{"formula": "TlAsTe2", "sg": "R3m", "xc": "PET-OMat-S (machine-learned potential)", "cell volume V (hexagonal axes, 12 atoms) [Å³]": 377.5}